{"compound": "Bi2GeSe4", "space_group": "R3m", "system": "at 300 K", "method": "r2SCAN+rVV10", "κph [W/(m·K)]": 1.6, "lattice thermal conductivity without isotope scattering [W/(m·K)]": 1.7, "κph with boundary scattering for 100 nm grains [W/(m·K)]": 1.3, "phononic thermal diffusivity [mm²/s]": 1.1, "constant-volume heat capacity [MJ/(m³ K)]": 1.48, "mode-heat-capacity-weighted average anharmonic linewidth as a percentage of frequency": 3.0}
{"compound": "Zn2Sn2Sb3As", "space_group": "C2", "system": "at 600 K", "method": "r2SCAN+rVV10", "lattice thermal conductivity along the a axis [W/(m·K)]": 5.0, "LTC along the b-axis [W/(m·K)]": 4.9, "c-axis phonon thermal conductivity kph [W/(m·K)]": 4.9}
{"compound": "rubidium sodium rhodium chloride (Rb2NaRhCl6)", "space_group": "P-3m1", "system": "at 300 K", "method": "r2SCAN+rVV10", "lattice thermal conductivity along the a axis [W/(m·K)]": 0.65, "LTC along the b-axis [W/(m·K)]": 0.65, "c-axis phonon thermal conductivity kph [W/(m·K)]": 1.1}
{"compound": "Sr3SiP4", "space_group": "Pnma", "system": "at 600 K", "method": "r²SCAN", "lattice thermal conductivity along the a axis [W/(m·K)]": 1.0, "LTC along the b-axis [W/(m·K)]": 1.2, "c-axis phonon thermal conductivity kph [W/(m·K)]": 0.76}
{"compound": "CoSbS", "space_group": "Pbca", "system": "at 600 K", "method": "r²SCAN", "κph [W/(m·K)]": 7.1, "lattice thermal conductivity without isotope scattering [W/(m·K)]": 7.2, "κph with boundary scattering for 100 nm grains [W/(m·K)]": 4.6, "phononic thermal diffusivity [mm²/s]": 3.0, "constant-volume heat capacity [MJ/(m³ K)]": 2.40, "mode-heat-capacity-weighted average anharmonic linewidth as a percentage of frequency": 0.91}
{"compound": "bismuth indium iridium oxide (BiInIrO6)", "space_group": "P-31c", "system": "at 300 K", "method": "r²SCAN", "lattice thermal conductivity along the a axis [W/(m·K)]": 1.8, "LTC along the b-axis [W/(m·K)]": 1.8, "c-axis phonon thermal conductivity kph [W/(m·K)]": 1.8}
{"compound": "BaYCuFeO5", "space_group": "P4mm", "system": "at 300 K", "method": "r2SCAN+U", "lattice thermal conductivity along the a axis [W/(m·K)]": 6.1, "LTC along the b-axis [W/(m·K)]": 6.1, "c-axis phonon thermal conductivity kph [W/(m·K)]": 2.5}
{"compound": "B19 TiAu", "space_group": "Pmma", "system": "at 600 K", "method": "r²SCAN", "remark": "metallic, and in good metals electrons carry most of the heat; the lattice part leaves out scattering by electrons, so may be too high", "κph [W/(m·K)]": 2.5, "lattice thermal conductivity without isotope scattering [W/(m·K)]": 2.5, "κph with boundary scattering for 100 nm grains [W/(m·K)]": 2.0, "phononic thermal diffusivity [mm²/s]": 1.0, "constant-volume heat capacity [MJ/(m³ K)]": 2.43, "mode-heat-capacity-weighted average anharmonic linewidth as a percentage of frequency": 3.5}
{"compound": "magnesium cadmium sulfide (MgCdS2)", "space_group": "Cm", "system": "at 300 K", "method": "r²SCAN", "lattice thermal conductivity along the a axis [W/(m·K)]": 7.0, "LTC along the b-axis [W/(m·K)]": 9.9, "c-axis phonon thermal conductivity kph [W/(m·K)]": 7.4}
{"compound": "cesium cobalt sulfide (Cs2CoS2)", "space_group": "Ibam", "system": "at 300 K", "method": "r2SCAN+rVV10", "κph [W/(m·K)]": 1.2, "lattice thermal conductivity without isotope scattering [W/(m·K)]": 1.2, "κph with boundary scattering for 100 nm grains [W/(m·K)]": 0.97, "phononic thermal diffusivity [mm²/s]": 0.92, "constant-volume heat capacity [MJ/(m³ K)]": 1.28, "mode-heat-capacity-weighted average anharmonic linewidth as a percentage of frequency": 3.4}
{"compound": "Ba2GeTe2Se2", "space_group": "P21/m", "system": "at 600 K", "method": "r2SCAN+rVV10", "lattice thermal conductivity along the a axis [W/(m·K)]": 0.47, "LTC along the b-axis [W/(m·K)]": 0.53, "c-axis phonon thermal conductivity kph [W/(m·K)]": 0.51}
{"compound": "Bi6SeO12", "space_group": "R-3", "system": "at 300 K", "method": "r²SCAN", "lattice thermal conductivity along the a axis [W/(m·K)]": 1.3, "LTC along the b-axis [W/(m·K)]": 1.3, "c-axis phonon thermal conductivity kph [W/(m·K)]": 2.3}
{"compound": "La2NTeF", "space_group": "I-4m2", "system": "at 600 K", "method": "r²SCAN", "lattice thermal conductivity along the a axis [W/(m·K)]": 2.4, "LTC along the b-axis [W/(m·K)]": 2.4, "c-axis phonon thermal conductivity kph [W/(m·K)]": 0.99}
{"compound": "calcium ruthenium oxide (Ca2Ru2O7)", "space_group": "Ima2", "system": "at 300 K", "method": "r²SCAN", "lattice thermal conductivity along the a axis [W/(m·K)]": 2.4, "LTC along the b-axis [W/(m·K)]": 2.0, "c-axis phonon thermal conductivity kph [W/(m·K)]": 2.1}
{"compound": "BaZrSi2O7", "space_group": "P21/c", "system": "at 300 K", "method": "r²SCAN", "κph [W/(m·K)]": 3.2, "lattice thermal conductivity without isotope scattering [W/(m·K)]": 3.2, "κph with boundary scattering for 100 nm grains [W/(m·K)]": 2.2, "phononic thermal diffusivity [mm²/s]": 1.6, "constant-volume heat capacity [MJ/(m³ K)]": 2.03, "mode-heat-capacity-weighted average anharmonic linewidth as a percentage of frequency": 1.5}
{"compound": "strontium aluminum oxide (Sr3Al4O9)", "space_group": "P-1", "system": "at 300 K", "method": "r²SCAN", "κph [W/(m·K)]": 3.3, "lattice thermal conductivity without isotope scattering [W/(m·K)]": 3.3, "κph with boundary scattering for 100 nm grains [W/(m·K)]": 2.2, "phononic thermal diffusivity [mm²/s]": 1.6, "constant-volume heat capacity [MJ/(m³ K)]": 2.08, "mode-heat-capacity-weighted average anharmonic linewidth as a percentage of frequency": 1.9}